Computed values

| compound | space group | theory | remark | result |
|---|---|---|---|---|
| MgSb2O6 | No. 12 | LDA | - | unit cell volume 221.8 Å³; number of formula units Z 2 |
| SrNi2As2 | No. 139 | SevenNet-0 (machine-learned potential) | - | unit cell volume (10 atoms) 180.0 Å³ |
| Sc4AlSiNO8 | No. 14 | r2SCAN | - | unit cell volume (60 atoms) 689.1 Å³ |
| Er3V2B10 | No. 191 | PBE | - | unit cell volume (Z = 1) 149.1 Å³ |
| Fe3CuPtNi7 | Pmmm | SevenNet-0 (machine-learned potential) | - | unit cell volume 138.7 Å³; number of atoms in the cell 12 |
| spinel ZnSc2S4 | - | r2SCAN0 | - | unit cell volume 1153 Å³; number of atoms in the cell 56; volume per atom 20.59 Å³ |
| MoN | No. 194 | PBEsol | - | unit cell volume (Z = 4) 78.48 Å³ |
| HgCdS2 | No. 8 | PBE | - | unit cell volume 635.1 Å³; number of formula units Z 6 |
| TaNb2 | Fd-3m | PBEsol | - | unit cell volume (Z = 8) 433.8 Å³; volume per atom 18.07 Å³ |
| matlockite-type NdOCl | - | r2SCAN+rVV10 | - | unit cell volume (Z = 2) 110.0 Å³ |
| Mg5LaAg4 | P4/mmm | PBEsol | - | unit cell volume 198.5 Å³; number of formula units Z 1; volume per atom 19.85 Å³ |
| Mn4Al3Si | No. 123 | PBEsol | - | unit cell volume 95.67 Å³; number of atoms in the cell 8; volume per atom 11.96 Å³ |
| Mo4O11I2 | No. 5 | r2SCAN+rVV10 | - | unit cell volume 588.9 Å³; number of formula units Z 2 |
| Mn9PtNi2 | No. 123 | PBEsol | not the ground state | unit cell volume 133.7 Å³; number of formula units Z 1; volume per atom 11.14 Å³ |
| ZrScP4 | No. 191 | r2SCAN | - | unit cell volume (6 atoms) 99.10 Å³; volume per atom 16.52 Å³ |
| NbW3TiN5 | No. 156 | PW91 | - | unit cell volume 104.1 Å³; number of formula units Z 1; volume per atom 10.41 Å³ |
| Pb2TiHfO6 | No. 123 | SevenNet-l3i5+D3(BJ) (machine-learned potential) | - | unit cell volume 132.7 Å³; number of atoms in the cell 10 |
| HfSi2C3 | No. 156 | LDA | - | unit cell volume (Z = 2) 140.9 Å³; volume per atom 11.74 Å³ |
| Ni3Sn2Sb2 | No. 12 | LDA | - | unit cell volume 242.2 Å³; number of atoms in the cell 14 |
| Si2CGe | No. 186 | PET-OMat-S (machine-learned potential) | - | unit cell volume (8 atoms) 122.7 Å³; volume per atom 15.34 Å³ |
| NdAlGe | No. 109 | vdW-DF2 | - | unit cell volume 289.0 Å³; number of atoms in the cell 12 |
| h-TiAl2 | - | LDA | - | unit cell volume 181.3 Å³; number of formula units Z 4 |
| K2Li2Cu3Ge2C6 | P-3m1 | PBEsol | - | unit cell volume (15 atoms) 231.2 Å³ |
| GaSn | No. 194 | PET-OMat-S (machine-learned potential) | - | unit cell volume (4 atoms) 99.80 Å³ |